Cu2ZnSiS4 (Pc), Cu migration by the interstitial mechanism, charge: 1, path: the easiest by r2SCAN on a learned potential's paths => E_m 0.19 eV